Simulation summary

Y2Ru5SiB2 (space group P4/mbm)
functional: DFT (r2SCAN)
imaginary dielectric function ε2 (interband only) at 0.5 eV: 82
imaginary dielectric function ε2 (interband only) at 0.75 eV: 44
imaginary dielectric function ε2 (interband only) at 1 eV: 25
imaginary dielectric function ε2 (interband only) at 1.25 eV: 19
imaginary dielectric function ε2 (interband only) at 1.5 eV: 16
imaginary dielectric function ε2 (interband only) at 2 eV: 13

BaIr12B6 (space group R-3m)
functional: DFT (r2SCAN)
imaginary dielectric function ε2 (interband only) at 0.5 eV: 82
imaginary dielectric function ε2 (interband only) at 0.75 eV: 47
imaginary dielectric function ε2 (interband only) at 1 eV: 28
imaginary dielectric function ε2 (interband only) at 1.25 eV: 29
imaginary dielectric function ε2 (interband only) at 1.5 eV: 32
imaginary dielectric function ε2 (interband only) at 2 eV: 25

VRh6Ga (space group P4/mmm)
functional: DFT (r2SCAN)
imaginary dielectric function ε2 (interband only) at 0.5 eV: 89
imaginary dielectric function ε2 (interband only) at 0.75 eV: 64
imaginary dielectric function ε2 (interband only) at 1 eV: 68
imaginary dielectric function ε2 (interband only) at 1.25 eV: 65
imaginary dielectric function ε2 (interband only) at 1.5 eV: 63
imaginary dielectric function ε2 (interband only) at 2 eV: 54

Ba2AlSn2 (space group C2/m)
functional: DFT (r2SCAN)
imaginary dielectric function ε2 (interband only) at 3 eV: 11
imaginary dielectric function ε2 (interband only) at 5 eV: 6.4

BaAu2Ge (space group I-4m2)
functional: DFT (r2SCAN)
imaginary dielectric function ε2 (interband only) at 3 eV: 14
imaginary dielectric function ε2 (interband only) at 5 eV: 4.5

SrCaZn (space group P4/mmm)
functional: DFT (r2SCAN)
imaginary dielectric function ε2 (interband only) at 3 eV: 3.1
imaginary dielectric function ε2 (interband only) at 5 eV: 3.5

CsCu4S3 (space group P4/mmm)
functional: DFT (r2SCAN)
imaginary dielectric function ε2 (interband only) at 0.5 eV: 1.4
imaginary dielectric function ε2 (interband only) at 0.75 eV: 2.2
imaginary dielectric function ε2 (interband only) at 1 eV: 3.2
imaginary dielectric function ε2 (interband only) at 1.25 eV: 3.6
imaginary dielectric function ε2 (interband only) at 1.5 eV: 5.2
imaginary dielectric function ε2 (interband only) at 2 eV: 0.62

Zr2PdIn (space group P4/mmm)
functional: DFT (r2SCAN)
imaginary dielectric function ε2 (interband only) at 0.5 eV: 72
imaginary dielectric function ε2 (interband only) at 0.75 eV: 42
imaginary dielectric function ε2 (interband only) at 1 eV: 31
imaginary dielectric function ε2 (interband only) at 1.25 eV: 24
imaginary dielectric function ε2 (interband only) at 1.5 eV: 20
imaginary dielectric function ε2 (interband only) at 2 eV: 15

Y5PtAg4 (space group P4/mmm)
functional: DFT (r2SCAN)
imaginary dielectric function ε2 (interband only) at 0.5 eV: 63
imaginary dielectric function ε2 (interband only) at 0.75 eV: 42
imaginary dielectric function ε2 (interband only) at 1 eV: 19
imaginary dielectric function ε2 (interband only) at 1.25 eV: 11
imaginary dielectric function ε2 (interband only) at 1.5 eV: 6.3
imaginary dielectric function ε2 (interband only) at 2 eV: 5.5

inverse perovskite Ca3TlN
functional: DFT (r2SCAN)
imaginary dielectric function ε2 (interband only) at 3 eV: 2.7
imaginary dielectric function ε2 (interband only) at 5 eV: 3.7

NbNi2Ir (space group P4/mmm)
functional: DFT (r2SCAN)
imaginary dielectric function ε2 (interband only) at 3 eV: 33
imaginary dielectric function ε2 (interband only) at 5 eV: 8.1

Th2CH2 (space group P-3m1)
functional: DFT (r2SCAN)
imaginary dielectric function ε2 (interband only) at 3 eV: 5.2
imaginary dielectric function ε2 (interband only) at 5 eV: 4.1